Formula	Space group	Method	Softest optical mode frequency at q = 0 (negative if unstable) [1/cm]
BaAl2Sn2	P4/nmm, tetragonal	PBEsol	50.17